At the PBEsol level, Hf2N2O in I4/mmm shows a lowest zone-center optical phonon frequency (negative if imaginary) of 170.7 cm-1, a directionally averaged linear coefficient of thermal expansion (CTE) at 300 K of 0.518 ppm/°C, a mode-averaged Grüneisen parameter at T = 300 K of 0.144, an isobaric heat capacity at 300 K of 93.45 J/(mol K) and an absolute entropy at 298.15 K of 104.75 J/(mol K).

According to PET-OMAD-S (machine-learned potential), InAl2As3 in Pmn21 has a lowest zone-center optical phonon frequency (negative if imaginary) of 42.55 cm-1, a directionally averaged linear coefficient of thermal expansion (CTE) at 300 K of 3.869 ppm/°C, a mode-averaged Grüneisen parameter at T = 300 K of 0.467, an isobaric heat capacity at 300 K of 136.68 J/(mol K) and an absolute entropy at 298.15 K of 194.88 J/(mol K).

According to PET-OMAD-S (machine-learned potential), ordered InAs0.25Sb0.75 in P-4m2 has a lowest zone-center optical phonon frequency (negative if imaginary) of 38.01 cm-1, a directionally averaged linear coefficient of thermal expansion (CTE) at 300 K of 4.986 ppm/°C, a mode-averaged Grüneisen parameter at T = 300 K of 0.537, an isobaric heat capacity at 300 K of 48.32 J/(mol K) and an absolute entropy at 298.15 K of 86.42 J/(mol K).

According to r2SCAN, BSi2As in I-42d has a lowest zone-center optical phonon frequency (negative if imaginary) of 159.1 cm-1, a directionally averaged linear coefficient of thermal expansion (CTE) at 300 K of 3.926 ppm/°C, a mode-averaged Grüneisen parameter at T = 300 K of 0.709, an isobaric heat capacity at 300 K of 74.28 J/(mol K) and an absolute entropy at 298.15 K of 69.36 J/(mol K).

At the PBEsol level, half-Heusler LiMgBi in F-43m shows a lowest zone-center optical phonon frequency (negative if imaginary) of 200.4 cm-1, a directionally averaged linear coefficient of thermal expansion (CTE) at 300 K of 17.10 ppm/°C, a mode-averaged Grüneisen parameter at T = 300 K of 1.160, an isobaric heat capacity at 300 K of 70.95 J/(mol K) and an absolute entropy at 298.15 K of 105.18 J/(mol K).

According to PBEsol, ordered In0.25Ga0.75P0.5Sb0.5 in P-4m2 has a lowest zone-center optical phonon frequency (negative if imaginary) of 32.75 cm-1, a directionally averaged linear coefficient of thermal expansion (CTE) at 300 K of 5.709 ppm/°C, a mode-averaged Grüneisen parameter at T = 300 K of 0.691, an isobaric heat capacity at 300 K of 46.50 J/(mol K) and an absolute entropy at 298.15 K of 69.26 J/(mol K).

At the PBEsol level, Y2Hf2O7 in C2/m shows a lowest zone-center optical phonon frequency (negative if imaginary) of 62.55 cm-1, a directionally averaged linear coefficient of thermal expansion (CTE) at 300 K of 0.667 ppm/°C, a mode-averaged Grüneisen parameter at T = 300 K of 0.094, an isobaric heat capacity at 300 K of 216.1 J/(mol K) and an absolute entropy at 298.15 K of 243.1 J/(mol K).

According to PET-OMAD-S (machine-learned potential), ZrNiSi in Pnma has a lowest zone-center optical phonon frequency (negative if imaginary) of 125.3 cm-1, a directionally averaged linear coefficient of thermal expansion (CTE) at 300 K of 8.544 ppm/°C, a mode-averaged Grüneisen parameter at T = 300 K of 1.625, an isobaric heat capacity at 300 K of 67.44 J/(mol K) and an absolute entropy at 298.15 K of 76.74 J/(mol K).

According to r2SCAN, Cu2P in Fm-3m has a lowest zone-center optical phonon frequency (negative if imaginary) of 146.7 cm-1, a directionally averaged linear coefficient of thermal expansion (CTE) at 300 K of 15.86 ppm/°C, a mode-averaged Grüneisen parameter at T = 300 K of 2.138, an isobaric heat capacity at 300 K of 72.36 J/(mol K) and an absolute entropy at 298.15 K of 97.41 J/(mol K).

At the r2SCAN level, AuGaS2 in Cc shows a lowest zone-center optical phonon frequency (negative if imaginary) of 59.37 cm-1, a directionally averaged linear coefficient of thermal expansion (CTE) at 300 K of 9.395 ppm/°C, a mode-averaged Grüneisen parameter at T = 300 K of 0.479, an isobaric heat capacity at 300 K of 90.68 J/(mol K) and an absolute entropy at 298.15 K of 135.56 J/(mol K).

At the r2SCAN level, NiGaP in F-43m shows a lowest zone-center optical phonon frequency (negative if imaginary) of 213.3 cm-1, a directionally averaged linear coefficient of thermal expansion (CTE) at 300 K of 13.48 ppm/°C, a mode-averaged Grüneisen parameter at T = 300 K of 1.973, an isobaric heat capacity at 300 K of 71.07 J/(mol K) and an absolute entropy at 298.15 K of 90.27 J/(mol K).

According to PBEsol, CaCu4In in F-43m has a lowest zone-center optical phonon frequency (negative if imaginary) of 105.6 cm-1, a directionally averaged linear coefficient of thermal expansion (CTE) at 300 K of 17.10 ppm/°C, a mode-averaged Grüneisen parameter at T = 300 K of 1.929, an isobaric heat capacity at 300 K of 148.92 J/(mol K) and an absolute entropy at 298.15 K of 215.64 J/(mol K).

At the PET-OMAD-S (machine-learned potential) level, Mo2WAl in P4/mmm shows a lowest zone-center optical phonon frequency (negative if imaginary) of 145.9 cm-1, a directionally averaged linear coefficient of thermal expansion (CTE) at 300 K of 6.884 ppm/°C, a mode-averaged Grüneisen parameter at T = 300 K of 1.790, an isobaric heat capacity at 300 K of 93.08 J/(mol K) and an absolute entropy at 298.15 K of 121.68 J/(mol K).

According to PBEsol, AuPd2In in P4/mmm has a lowest zone-center optical phonon frequency (negative if imaginary) of 100.7 cm-1, a directionally averaged linear coefficient of thermal expansion (CTE) at 300 K of 12.55 ppm/°C, a mode-averaged Grüneisen parameter at T = 300 K of 2.545, an isobaric heat capacity at 300 K of 100.00 J/(mol K) and an absolute entropy at 298.15 K of 160.64 J/(mol K).

At the PBEsol level, Nb2MoRu in Fm-3m shows a lowest zone-center optical phonon frequency (negative if imaginary) of 194.6 cm-1, a directionally averaged linear coefficient of thermal expansion (CTE) at 300 K of 5.435 ppm/°C, a mode-averaged Grüneisen parameter at T = 300 K of 1.642, an isobaric heat capacity at 300 K of 95.00 J/(mol K) and an absolute entropy at 298.15 K of 117.48 J/(mol K).

According to PBEsol, PbSn2Se3 in P-3m1 has a lowest zone-center optical phonon frequency (negative if imaginary) of 41.60 cm-1, a directionally averaged linear coefficient of thermal expansion (CTE) at 300 K of 20.36 ppm/°C, a linear thermal expansion coefficient perpendicular to the c axis at 300 K of 21.43 ppm/°C, a c-axis coefficient of thermal expansion (CTE) at 300 K of 18.23 ppm/°C, a mode-averaged Grüneisen parameter at T = 300 K of 2.232 and an isobaric heat capacity at 300 K of 153.18 J/(mol K).